Cr2MoSe4Te2 (P3m1) by PBEsol+DMFT (remark: not the ground state) => electronic heat capacity coefficient γ 8.505 mJ/(mol K²)
cubic NbCu3 (#221) by PBEsol+DMFT => electronic heat capacity coefficient γ 24.756 mJ/(mol K²)
orthorhombic Sr2CoIrIn4 (#38) by PBEsol+DMFT => electronic heat capacity coefficient γ 20.432 mJ/(mol K²)
trigonal WMoSi4C6 (#156) by PBEsol+DMFT => electronic heat capacity coefficient γ 6.82 mJ/(mol K²)
FeB2 (P6/mmm) by PBEsol+DMFT => electronic heat capacity coefficient γ 9.273 mJ/(mol K²)
rhombohedral SrCoCuZn (#160), fixed SrPdCuZn cell by PBEsol+DMFT => electronic heat capacity coefficient γ 11.780 mJ/(mol K²)
cubic YNi4Cd (#216) by PBEsol+DMFT => electronic heat capacity coefficient γ 15.318 mJ/(mol K²)
rhombohedral Zr2V3Ir (#166) by PBEsol+DMFT => electronic heat capacity coefficient γ 8.652 mJ/(mol K²)